Calculated properties

At the GGA-PBE level, Ni2NH in P-4m2 shows a unit cell volume (4 atoms) of 33.74 Å³ and a volume per atom of 8.434 Å³.
According to PW91, TaNbN₂ in No. 44 has a unit cell volume of 87.28 Å³ and a number of atoms in the cell of 8.
At the r²SCAN level, Rb2Hf6N9 in P-31m shows a unit cell volume (Z = 1) of 261.5 Å³.
According to optB88-vdW, Rb2LaScS4 in P2/m has a unit cell volume (Z = 1) of 219.1 Å³.